Computed values

Formula  Space group  Functional  Remark  Magnetic moment per formula unit [μB]
Nd2Ru2Al2C  C2/m  PBEsol  another spin order may be lower  6.69
Heusler MnPd₂In  -  r2SCAN  -  4.43
W₂VSnSe₈  P3m1, #156  rMS-RPBEl  another spin order may be lower  1.15
Ca3GeN3  R-3  r2SCAN  -  0.00
YZn₃  Pnma, #62  r2SCAN  -  0.00
Ti₂Ta₂Zn  Fmmm, #69  r2SCAN  -  0.00
Ba₃CoO₅  I4/mcm, #140  r2SCAN  the magnetic order is undecided  5.00
Sr₇Pb₂V₂N₆  C2/m, #12  r2SCAN+rVV10  -  0.00